NaRaY(BO3)2 (space group R-3) was studied in r²SCAN, where its volume of the unit cell (hexagonal axes, 66 atoms) equals 929.9 Å³.
Within r²SCAN, K2 O5 Si1 Zr1 (space group Pnma, No. 62) is found to have a volume of the conventional unit cell of 502.2 Å³, a number of atoms in the cell of 36 and a volume per atom of 13.95 Å³.
Bi7 Gd2 Mg8 (space group R-3m, No. 166) was studied in PBE, where its volume of the conventional unit cell (hexagonal axes) equals 1514 Å³ and its number of formula units Z equals 3.
Ba1 Ca2 S3 (space group P-3m1, No. 164) was studied in PBEsol, where its unit cell volume equals 152.5 Å³ and its number of atoms in the cell equals 6.
Within PBEsol, Cu2 La1 (space group P6/mmm, No. 191) is found to have a cell volume V (Z = 1) of 59.43 Å³.
Within PBEsol, Ge4 Hf1 O16 Si2 Sn1 (space group C2/m, No. 12) is found to have a cell volume (48 atoms) of 466.1 Å³ and a volume per atom of 9.710 Å³.
Within PBEsol, Cd1 O2 Sr1 (space group P4/mmm, No. 123) is found to have a volume of the conventional unit cell (Z = 1) of 59.43 Å³.
Within rev-vdW-DF2, Hf4 In1 Nb4 Zn1 (space group Cmmm, No. 65) is found to have a volume of the unit cell (20 atoms) of 392.6 Å³.
Within r2SCAN+rVV10, TlBiTe₂ (thallium bismuth telluride) (space group R-3m, No. 166) is found to have a conventional cell volume (hexagonal axes) of 416.3 Å³, a number of atoms in the cell of 12 and a volume per atom of 34.69 Å³.
Within PET-OMat-S+D3(BJ) (machine-learned potential), In3 P1 Te4 Zn1 (space group P1, No. 1) is found to have a unit cell volume of 280.3 Å³ and a number of formula units Z of 1.
Cd2 S1 Se3 Sn2 (space group P3m1, No. 156) was studied in LAK, where its unit cell volume equals 268.6 Å³ and its number of formula units Z equals 1.
Within PET-OMat-S (machine-learned potential), TlMgGaCl6 (space group P312) is found to have a unit cell volume of 258.8 Å³ and a number of formula units Z of 1.
Within r²SCAN, L12 LaPb₃ (space group Pm-3m, No. 221) is found to have a volume of the unit cell (Z = 1) of 121.2 Å³.
Within r²SCAN, ordered Rb₀.₅Na₂.₅As (space group P3m1, No. 156) is found to have a unit cell volume (8 atoms) of 227.7 Å³ and a volume per atom of 28.46 Å³.
Within LDA, KF (space group Fm-3m) is found to have a cell volume V of 137.3 Å³ and a number of formula units Z of 4.
Within r2SCAN+rVV10, Cd2 Rb2 Se4 U1 (space group C2/m, No. 12) is found to have a volume of the unit cell (18 atoms) of 538.9 Å³.
Mo2 S1 Se7 W2 (space group P1, No. 1) was studied in GFN1-xTB (tight binding) (remark: doubtful: it relaxed to a cell whose proportions differ from the given one's by over 8%), where its unit cell volume equals 226.8 Å³ and its number of formula units Z equals 1.
Within PBE+D3(BJ), ZnSnN₂ (zinc tin nitride) (space group R3m, No. 160) is found to have a volume of the conventional unit cell (hexagonal axes) of 164.8 Å³ and a number of formula units Z of 3.
ordered CuGaTe₁.₅Se₀.₅ (space group C2, No. 5) was studied in r²SCAN, where its cell volume equals 414.1 Å³, its number of atoms in the cell equals 16 and its volume per atom equals 25.88 Å³.
As1 O6 Pb1 Sb1 (space group P312, No. 149) was studied in PBEsol, where its volume of the unit cell (9 atoms) equals 123.7 Å³.
Y4CuIn (space group P21/m) was studied in r²SCAN, where its conventional cell volume (12 atoms) equals 324.2 Å³.
Within r2SCAN+rVV10, Pb1 Se1 Sn1 Te1 (space group Pmc2₁, No. 26) is found to have a unit-cell volume (8 atoms) of 243.4 Å³ and a volume per atom of 30.42 Å³.
Within r2SCAN+rVV10, S6 Ti1 Zr2 (space group P-31m, No. 162) is found to have a cell volume (9 atoms) of 195.1 Å³.
CoPdP (space group P4/nmm) was studied in r2SCAN+rVV10, where its cell volume equals 73.77 Å³ and its number of atoms in the cell equals 6.
Within vdW-DF3-opt2, TiTeS (space group P-3m1) is found to have a cell volume (6 atoms) of 132.4 Å³ and a volume per atom of 22.07 Å³.
In2Te3 (space group P1) was studied in rVV10, where its volume of the conventional unit cell (Z = 1) equals 172.5 Å³ and its volume per atom equals 34.49 Å³.
hcp indium was studied in PBEsol, where its unit cell volume (2 atoms) equals 51.45 Å³ and its volume per atom equals 25.72 Å³.
Ca2 O6 Pd1 Ti1 (space group P2₁/c, No. 14) was studied in r²SCAN, where its conventional cell volume (Z = 2) equals 225.2 Å³.
Within MACE-MPA-0 (machine-learned potential), Ag1 Ba1 Se3 Y1 (space group Cmcm, No. 63) is found to have a cell volume V (24 atoms) of 662.6 Å³.
LiAsH2 (space group P-421m) was studied in r²SCAN, where its conventional cell volume (Z = 2) equals 121.8 Å³.
Within MACE-MPA-0 (machine-learned potential), Hg1 Pb6 S1 Te6 (space group R3m, No. 160) is found to have a conventional cell volume (hexagonal axes, Z = 3) of 1397 Å³.
Within GFN1-xTB (tight binding), Al12P10SbAs (space group Amm2) is found to have a volume of the unit cell of 1040 Å³, a number of atoms in the cell of 48 and a volume per atom of 21.67 Å³.